Calculated properties

PbFCl-type BaFCl, +2.4% shear strain between [001] and [110] by vdW-DF-cx (remark: without LO-TO splitting) -> maximum zone-center phonon frequency (no LO-TO splitting) 296 cm^-1
Zn$_3$Sn$_3$Se$_5$Te (space group P3m1) by SevenNet-l3i5 (machine-learned potential) (remark: without LO-TO splitting) -> maximum zone-center phonon frequency (no LO-TO splitting) 198 cm^-1
Se$_2$I (space group C2/m) by PET-MAD-S 1.6+D3(BJ) (machine-learned potential) -> mean atomic volume 31.6 Å³/atom
SnGa$_4$Rh$_5$ (space group P4/mmm) by r²SCAN -> partial DOS of Rh 4d states at E$_F$ per eV and Rh atom 0.39, partial DOS of Ga 4s states at E$_F$ per eV and Ga atom 0.047, partial DOS of Ga 4p states at E$_F$ per eV and Ga atom 0.10, partial DOS of Sn 5s states at E$_F$ per eV and Sn atom 0.089, partial DOS of Sn 5p states at E$_F$ per eV and Sn atom 0.25